DFT results

Within r²SCAN, SrPtAl11 (C2/m) is found to have a Pt 5d PDOS per atom integrated over occupied states of 9.0, an occupied Pt 5d band center relative to the Fermi level of -4.83 eV, an Al 3p PDOS per atom integrated over occupied states of 2.2 and an occupied Al 3p band center relative to the Fermi level of -4.27 eV. Within r²SCAN, Cs4GeO4 (P-1, No. 2) is found to have an O 2p PDOS per atom integrated over occupied states of 5.2 and an O 2p-band center vs. VBM (occupied states) of -1.05 eV. C12H14Cl2N4Pd2 (P21/c, No. 14) was studied in r2SCAN+rVV10, where its Pd 4d PDOS per atom integrated over occupied states equals 8.8, its Pd 4d-band center vs. VBM (occupied states) equals -1.95 eV, its C 2p PDOS per atom integrated over occupied states equals 2.8, its C 2p-band center vs. VBM (occupied states) equals -4.77 eV, its N 2p PDOS per atom integrated over occupied states equals 3.7 and its N 2p-band center vs. VBM (occupied states) equals -6.27 eV. Within r²SCAN, Zr4NbNi4P4 (I4/m, No. 87) is found to have a P 3p PDOS per atom integrated over occupied states of 3.8 and an occupied P 3p band center relative to the Fermi level of -4.79 eV. Within r²SCAN, Sc3Ag4Sn4 (Immm, No. 71) is found to have a Sn 5p PDOS per atom integrated over occupied states of 3.4 and an occupied Sn 5p band center relative to the Fermi level of -2.90 eV. Within r2SCAN+U, Pu2(SO4)3 (C2/c, No. 15) is found to have a Pu 6d PDOS per atom integrated over occupied states of 1.1, a Pu 6d-band center vs. VBM (occupied states) of -6.17 eV, a Pu 5f PDOS per atom integrated over occupied states of 5.2, a Pu 5f-band center vs. VBM (occupied states) of -0.47 eV, a S 3p PDOS per atom integrated over occupied states of 1.2 and a S 3p-band center vs. VBM (occupied states) of -8.14 eV. Within r2SCAN+rVV10, C6H18I4N2Pb (P21/c, No. 14) is found to have a N 2p PDOS per atom integrated over occupied states of 3.8, a N 2p-band center vs. VBM (occupied states) of -8.62 eV, a H 1s PDOS per atom integrated over occupied states of 0.6, a H 1s-band center vs. VBM (occupied states) of -6.08 eV, a Pb 6s PDOS per atom integrated over occupied states of 2.0 and a Pb 6s-band center vs. VBM (occupied states) of -6.91 eV. Within r²SCAN, Ta4CoSi (I422, No. 97) is found to have a Ta 5d PDOS per atom integrated over occupied states of 4.1, an occupied Ta 5d band center relative to the Fermi level of -2.16 eV, a Co 3d PDOS per atom integrated over occupied states of 7.8, an occupied Co 3d band center relative to the Fermi level of -2.14 eV, a Si 3p PDOS per atom integrated over occupied states of 3.0 and an occupied Si 3p band center relative to the Fermi level of -3.97 eV. Within r²SCAN, Nb2Ru5SnB2 (P4/mbm, No. 127) is found to have a Nb 4d PDOS per atom integrated over occupied states of 3.9, an occupied Nb 4d band center relative to the Fermi level of -2.75 eV, a Ru 4d PDOS per atom integrated over occupied states of 7.3, an occupied Ru 4d band center relative to the Fermi level of -2.93 eV, a Sn 5s PDOS per atom integrated over occupied states of 1.2 and an occupied Sn 5s band center relative to the Fermi level of -8.90 eV. Within r²SCAN, Zn2GaAl2 (C2/m, No. 12) is found to have a Zn 3d PDOS per atom integrated over occupied states of 9.9, an occupied Zn 3d band center relative to the Fermi level of -7.95 eV, a Ga 4s PDOS per atom integrated over occupied states of 1.3, an occupied Ga 4s band center relative to the Fermi level of -6.14 eV, a Ga 4p PDOS per atom integrated over occupied states of 2.5 and an occupied Ga 4p band center relative to the Fermi level of -4.02 eV. Mg16CuAl12 (Cm) was studied in r²SCAN, where its Cu 3d PDOS per atom integrated over occupied states equals 9.8, its occupied Cu 3d band center relative to the Fermi level equals -3.48 eV, its Al 3p PDOS per atom integrated over occupied states equals 3.0 and its occupied Al 3p band center relative to the Fermi level equals -3.26 eV. Within r²SCAN, Pr3Ni6Si2 (Im-3m, No. 229) is found to have a Pr 5d PDOS per atom integrated over occupied states of 2.5, an occupied Pr 5d band center relative to the Fermi level of -2.50 eV, a Ni 3d PDOS per atom integrated over occupied states of 8.9, an occupied Ni 3d band center relative to the Fermi level of -2.01 eV, a Si 3p PDOS per atom integrated over occupied states of 3.1 and an occupied Si 3p band center relative to the Fermi level of -3.41 eV.